Computed values

DFT-HSE06 gives SnPb4SeTe4 (C2/m, #12) a unit-cell volume (20 atoms) of 659.8 Å³ and a volume per atom of 32.99 Å³.
DFT-PBEsol predicts that CaSiN2 (P212121, #19) has a unit-cell volume of 189.3 Å³, a number of formula units Z of 4 and a volume per atom of 11.83 Å³.
DFT-PBEsol predicts that GaAlN2 (P3m1) has a unit-cell volume (4 atoms) of 43.68 Å³.
r²SCAN+rVV10 gives RbBaInI4 (I212121, #24) a unit-cell volume of 1166 Å³ and a number of formula units Z of 4.
DFT-r2SCAN predicts that Be(NH2)2 (I-42d) has a unit-cell volume of 199.4 Å³ and a number of atoms in the cell of 28.
DFT-HSE06 predicts that Ta4NbW5 (P4/mmm, #123) has a unit-cell volume of 167.2 Å³ and a number of formula units Z of 1.
r²SCAN+rVV10 predicts that ordered W0.5Mo0.5Se1.5Te0.5 (P3m1, #156) has a unit-cell volume (6 atoms) of 131.4 Å³.
optB86b-vdW predicts that TaMoS3Te (P3m1, #156) (remark: doubtful) has a unit-cell volume of 121.1 Å³, a number of atoms in the cell of 6 and a volume per atom of 20.18 Å³.
r²SCAN+D3(BJ)-ATM+SOC gives Hg2STe (P3m1, #156) a unit-cell volume of 358.5 Å³ and a number of formula units Z of 3.
DFT-PBE predicts that CoPdSi2 (P21, #4) has a unit-cell volume (Z = 2) of 100.6 Å³.
PET-MAD-S 1.6 (machine-learned potential) gives TiPtSi (P63mc, #186) a unit-cell volume (Z = 2) of 92.02 Å³.
r²SCAN+D4 gives BiCdO2I (P21/m, #11) a unit-cell volume of 222.4 Å³, a number of atoms in the cell of 10 and a volume per atom of 22.24 Å³.